| Formula | Space group | System | expt. | Theory | Remark | Result |
|---|---|---|---|---|---|---|
| Sb₆Se₄Te₅ | C2/m | atomically thin sheet, 2 ML | - | HSE06+D3(BJ) | - | surface electron affinity 4.6 eV |
| KTlBr₄ | Pnna | (101) facet, outermost layer K, subsurface Br, from the bulk band edges | - | r2SCAN+rVV10 | - | surface electron affinity 4.3 eV |
| LuMoO₄Cl | P1̄ | (010) facet, 11.9 Å thick film | - | mTASK | - | surface electron affinity 4.6 eV |
| ordered Sr₀.₅Ca₀.₅O | R3̄m | (213̄4) facet, outermost layer SrCaO₂, subsurface SrCaO₂, from the bulk band edges | - | r2SCAN meta-GGA | - | surface electron affinity 0.2 eV |
| rubidium closo-dodecaborate | Fm3̄ | (110) facet, outermost layer H (out of B₂H₃), subsurface 2 H, B, B₂H₂ (out of B₂H₃) and B₂H, from the bulk band edges | - | r2SCAN meta-GGA | - | surface electron affinity 1.6 eV |
| NiMnF₆ | R3̄ | (0001) facet, outermost layer half a plane of Ni, subsurface 3 F, from the bulk band edges | - | r2SCAN+U | - | surface electron affinity 7.7 eV |
| Ba₂Mn₂As₂O | C2/m | (111) facet, outermost layer Mn, subsurface Ba, from the bulk band edges | - | r2SCAN meta-GGA | - | surface electron affinity 2.2 eV |
| lanthanum orthotantalate | C2/c | (110) facet, outermost layer LaO, subsurface O, from the bulk band edges | - | r2SCAN meta-GGA | - | surface electron affinity 0.5 eV |
| Cs₂AgCl₃ | Pnma | (012) facet, outermost layer Cs, subsurface AgCl₂, Cs and Cl, from the bulk band edges | - | r2SCAN+rVV10 | - | surface electron affinity 1.9 eV |
| FrLuSe2 | - | (11-20) film, about 8 Å thick (on the ordered crystal's own axes), with Tl for the outermost Fr | - | HSEsol | - | electron affinity 3.3 eV |
| CuSn2GaO4 | C2/m | (100) surface, 16.9 Å film | - | HISS | - | surface electron affinity 3.0 eV |
| scheelite-type SrMoO4 | I41/a | (101) surface, ending in O over O, Mo and O, from the bulk band edges | - | r2SCAN meta-GGA | - | surface electron affinity 5.0 eV |
| MgCdTe2 | Pm | (10-1) surface, ending in half a plane of Cd over Te, from the bulk band edges | - | r2SCAN+rVV10 | - | surface electron affinity 3.5 eV |
| Ge5Te4Se | C2/m | (11-1) surface, ending in half a plane of Ge over Te, Ge and Se, from the bulk band edges | - | r2SCAN+rVV10 | - | surface electron affinity 4.2 eV |
| AgZnNiF₆ | C2/c | (011) facet, outermost layer F, subsurface 2 F, from the bulk band edges | - | r2SCAN+U | - | surface electron affinity 7.1 eV |
| Cr₂P₅O₁₆ | P2/c | (010) facet, outermost layer 2 P, subsurface 4 O, from the bulk band edges | - | HSE06 hybrid DFT | - | surface electron affinity 7.4 eV |
| Y5GaS9 | P-1 | (010) surface, ending in half a plane of S over S, from the bulk band edges | - | r2SCAN+rVV10 | - | surface electron affinity 4.8 eV |
| Po₃Bi₂ | - | atomically thin sheet, bilayer, parallel stacking, Po over Po | - | rev-vdW-DF2 | - | electron affinity 4.7 eV |
| sodium acid fluoride | Pnnm | (101) facet, outermost layer F, subsurface NaH, from the bulk band edges | - | r2SCAN meta-GGA | - | surface electron affinity 0.8 eV |
| ScCuSe₂ | P3m1 | (112̄0) facet, 15.5 Å thick film | - | r2SCAN meta-GGA | - | surface electron affinity 3.8 eV |
| Zr2Sn2S7Se | Pm | sheet, 2 layers | - | r2SCAN+D3(BJ) | doubtful | surface electron affinity 6.2 eV |
| corundum-type diindium trioxide | R3̄c | (011̄2) facet, outermost layer O, subsurface In, from the bulk band edges | In2O3 (Ia-3): surface electron affinity 4.5 eV | r2SCAN meta-GGA | - | surface electron affinity 4.7 eV |
| BaPO3F | P21/c | (10-1) surface, ending in OF over F, from the bulk band edges | - | HSE06 hybrid DFT | - | surface electron affinity 0.4 eV |
| SrAu₂O₄ | I4₁/a | (121) facet, outermost layer Au, subsurface O, from the bulk band edges | - | HSE06 hybrid DFT | - | surface electron affinity 3.8 eV |